Calculated properties

monoclinic Al₂Te₂Se (space group No. 9) (temperature: 600, bands: hse06, doping: 19) was studied in Boltzmann transport with scattering in proportion to the density of states (r2SCAN's bands fitted to HSE06's, with spin-orbit coupling), where its thermoelectric power for 10¹⁹ electrons/cm³ at 600 K in the DOS scattering model equals -457 uV/K and its thermoelectric power for 10¹⁹ holes/cm³ at 600 K in the DOS scattering model equals 300 uV/K.